compound	symmetry	method	ωp [eV]	Fermi velocity vF (rms) [×10⁵ m/s]	λ × ρ0 [×10⁻¹⁶ Ω m²]	plasma frequency along the direction where it is lowest [eV]	maximum plasma frequency [eV]	ρ × λ (best axis) [×10⁻¹⁶ Ω m²]
monoclinic SnNiY2	P21/m, monoclinic	DFT (r2SCAN)	2.36	3.73	36.5	1.27	2.79	27.0
tetragonal W2LaGe2C	P4/mmm, tetragonal	DFT (r2SCAN)	3.82	5.10	18.1	3.00	4.17	15.7
trigonal Co3Hf2Sc	P-3m1, trigonal	DFT (r2SCAN)	4.22	5.22	15.0	4.01	4.33	14.3
orthorhombic MoZr2Ge6	C222, orthorhombic	DFT (r2SCAN)	3.59	5.94	23.9	3.42	3.73	22.8